Calculated properties

At the revTPSS level, LaAlPb (space group I41md) shows a volume of the unit cell of 331.0 Å³, a number of formula units Z of 4 and a volume per atom of 27.58 Å³. According to optB88-vdW, Ta2ScLaO8 (space group Cm) has a conventional cell volume (Z = 2) of 321.7 Å³. According to DFT (PBEsol), Co3Zn (space group R-3m) has a volume of the conventional unit cell (hexagonal axes, Z = 3) of 131.5 Å³. According to DFT (PBE), cubic perovskite SnPbO3 has a unit cell volume (5 atoms) of 69.74 Å³.